Q: What does r2SCAN meta-GGA give for CaRuSb (P4/nmm)?
A: The average Ca Bader charge is 1.35 e, the average Ru Bader charge is -0.70 e and the average Sb Bader charge is -0.65 e.

Task: estimate the r2SCAN shifted to the HSE06 gap result for Ba2EuRuO6 (C2/m).
Answer: refractive index n (λ → ∞) 2.32, electronic dielectric constant 5.37, index of refraction at 589 nm 2.57, optical birefringence (λ → ∞) 0.050, birefringence (λ = 589 nm) 0.141 and absorption threshold for vertical transitions at α = 1 μm⁻¹ 2.32 eV

Q: What does r2SCAN meta-GGA give for AlNiHf (P6̄2m, #189)?
A: The free-carrier plasma energy without interband screening is 3.06 eV, the smallest principal Drude plasma energy ħω_p is 1.04 eV, the lowest plasmon energy is 17.04 eV, the solar absorptance αs (opaque) is 43 %, the visible light transmittance of a 10 nm film is 16 % and the bandwidth of hyperbolic dispersion is 0.38 eV.

Q: What does r2SCAN meta-GGA give for Co₃Fe₂Ge (P3̄m1, #164)?
A: The shear modulus G is 108 GPa and the Young's modulus (Y) is 274 GPa.

Q: What does r2SCAN meta-GGA give for calcium magnesium silicide (P4/nmm, #129)?
A: The me* is 0.32 m₀.

Task: estimate the r2SCAN meta-GGA result for Al₃PAs₂ (Imm2, #44) (ε_biax = -1.5% in the (001) plane).
Answer: energy relative to the unstrained structure 4.060 meV atom⁻¹ and direction-averaged in-plane stress σip (positive for tension) -1.995 GPa

Task: estimate the r2SCAN+rVV10 result for Ga₃Li₃SiTe₄Se₄ (P2, #3).
Answer: formation enthalpy -0.75 eV atom⁻¹

Q: What does r2SCAN meta-GGA give for Nb₅TaN₆ (R32, #155)?
A: The atomic volume is 10.8 Å³/atom.

Task: estimate the r2SCAN meta-GGA result for AlAu₂Hf (Fm3̄m, #225).
Answer: near-Fermi-level density of states (DOS, window half-width ≈ 0.2 eV) 0.279 states/eV per atom, average electron speed at the Fermi level 8.688 10⁵ m/s, unscreened plasma energy averaged over polarisation directions 5.870 eV and bulk resistivity × MFP, directional mean 13.70 10⁻¹⁶ Ω m²

Q: What does r2SCAN meta-GGA give for PtCo₃Fe₄ (I4/mmm, #139) (remark: doubtful: it includes the strain energy of another functional's geometry)?
A: The formation enthalpy is -0.16 eV atom⁻¹.

Task: estimate the r2SCAN+rVV10 result for MoW₃Te₂Se₆ (P6̄m2, #187).
Answer: me* (∥ ab) 0.45 m₀ and electron effective mass me* along the c direction 1.8 m₀

Task: estimate the r2SCAN meta-GGA result for Mn2SiSe4 (Pnma) (remark: without LO-TO splitting).
Answer: maximum zone-center phonon frequency (no LO-TO splitting) 443 cm^-1

Q: What does r2SCAN+U give for MgNiW2O8 (P1)?
A: The per-atom electron population of the occupied Ni(3d) states is 8.2, the centroid of the occupied Ni 3d PDOS (E_VBM = 0) is -2.28 eV, the per-atom electron population of the occupied W(5d) states is 3.0, the centroid of the occupied W 5d PDOS (E_VBM = 0) is -4.18 eV, the per-atom electron population of the occupied O(2p) states is 4.9 and the centroid of the occupied O 2p PDOS (E_VBM = 0) is -2.62 eV.

Task: estimate the r2SCAN meta-GGA result for La2AgAu (Pm).
Answer: DOS at the Fermi level 0.65 per eV per atom

Task: estimate the MS0 result for the (110) surface of BaSrTe2 (P4/mmm) (13.6 Å film).
Answer: surface ionisation energy 4.52 eV

Q: What does r2SCAN+rVV10 give for NaH(100) (Fm3̄m) with an YOF(0001) (R3̄m) overlayer?
A: The interface separation energy is 0.46 J/m², the minimum atom–atom distance between film and substrate is 2.25 Å and the potential step due to the interface dipole is 0.59 eV.

Q: What does r2SCAN+rVV10 give for HfCu₄Te₄(101) (I4̄2m, #121) (remark: may be polar)?
A: The surface energy per unit area is 0.68 J/m².

Q: What does DFT (PBEsol) give for Au6Bi3Te2Se (Cm)?
A: The atomic volume is 23.7 Å³/atom.

Task: estimate the r2SCAN+rVV10 result for amorphous Si₀.₅₇Al₀.₁₈B₀.₁₈P₀.₀₇O₁.₈₅₅ (remark: a learned potential made the glass).
Answer: ρ 2.204 g/cm³, Young's modulus (Y) 56.508 GPa, average cation coordination number 3.824, average bond length 1.601 Å and energy of formation -2.869 eV atom⁻¹

Q: What does r2SCAN meta-GGA give for Nd2S3 (Pnma) (at 300 K)?
A: The cubic-to-harmonic force ratio in percent at classical thermal displacements is 16, the percentage of the inverse lifetime of heat-carrying phonons due to four-phonon collisions is 5 and the percent of lattice heat conduction due to interband phonon tunneling is 8.

Q: What does r2SCAN meta-GGA give for CaYPt2Ga4 (Amm2)?
A: The EFG Vzz (Ca) is -2.45 ×10²¹ V/m², the Ca-site field-gradient asymmetry parameter is 0.98, the Ca quadrupolar coupling magnitude is 2.42 MHz, the position of the highest-frequency peak in the calcium NQR spectrum is 0.465 MHz, the EFG Vzz (Y) is 7.06 ×10²¹ V/m² and the Y-site field-gradient asymmetry parameter is 0.95.

Q: What does r2SCAN+rVV10 give for C6H18CoHgN4Sb2Se5 (P-1)?
A: The per-atom electron population of the occupied C(2p) states is 2.8, the centroid of the occupied C 2p PDOS (E_VBM = 0) is -6.55 eV, the per-atom electron population of the occupied Se(4p) states is 4.7 and the centroid of the occupied Se 4p PDOS (E_VBM = 0) is -2.04 eV.

Task: estimate the r2SCAN meta-GGA result for Ni6AlB3 (Cmc21).
Answer: free-carrier plasma energy without interband screening 2.70 eV, lowest plasmon energy 20.84 eV, −Re(ε)/Im(ε) at a wavelength of 633 nm 0.05, solar absorptance αs (opaque) 45 %, visible light transmittance of a 10 nm film 29 % and bandwidth of hyperbolic dispersion 0.00 eV

Task: estimate the r2SCAN meta-GGA result for InRhPr (P6̄2m, #189).
Answer: DOS at the Fermi level 0.73 per eV per atom